compound, symmetry, theory, remark, total spin moment [μB/formula unit]
Mo2CrPdN, P4/mmm, HSE12s, doubtful; another spin order may be lower, 1.02